{"compound": "Mg₂SrS₃", "space_group": "P3̄m1", "system": "sulfur self-interstitial (Sᵢ)", "method": "r²SCAN with HSE06 band edges", "zero phonon line (electron capture at charge +1) [eV]": 2.99, "relaxation energy (electron capture at charge +1) [eV]": 0.56, "mean phonon energy (electron capture at charge +1) [meV]": 38, "lower bound on the Huang Rhys factor (electron capture at charge +1)": 14.8, "classical barrier to nonradiative capture (electron capture at charge +1) [eV]": 2.64, "emission peak if radiative (electron capture at charge +1) [eV]": 2.43}
{"compound": "OsCs₂Br₂Cl₄", "space_group": "I4/mmm", "method": "r²SCAN+rVV10", "quadrupole coupling size (Br) [MHz]": 289, "highest NQR line (Br) [MHz]": 146, "field gradient Vzz (Cl) [×10²¹ V/m²]": 17.3, "quadrupole coupling size (Cl) [MHz]": 34.2, "highest NQR line (Cl) [MHz]": 17.4}
{"compound": "CuMgS₂O₈", "space_group": "P2₁/c", "method": "r²SCAN+U", "mean spins with what they induce (Cu) [μB]": 1}
{"compound": "MgAl₂O₄ (100) on BaCu₂O₂ (001), coincidence cell 2", "method": "r²SCAN+rVV10", "shortest distance across [Å]": 1.78}
{"compound": "Mn₅CrP₆O₂₄", "space_group": "P1", "method": "r²SCAN+U", "nearest neighbours (P–O) [Å]": 1.50, "nearest neighbours (Mn–O) [Å]": 1.82, "nearest neighbours (Cr–O) [Å]": 1.93}
{"compound": "Al₃InPd₄", "space_group": "R3̄m", "method": "r²SCAN", "electrons per atom (filled shells, Al 3p)": 2.1, "band centre from the Fermi level (filled shells, Al 3p) [eV]": -4.27}
{"compound": "NaCrGe2Cl8", "space_group": "P-1", "method": "r²SCAN+U+rVV10", "computed band gap [eV]": 2.16}
{"compound": "NaCaClBr2", "space_group": "Cmcm", "system": "(100) surface, 4.1 Å film", "method": "GGA-PBEsol", "surface energy [J/m2]": 0.24}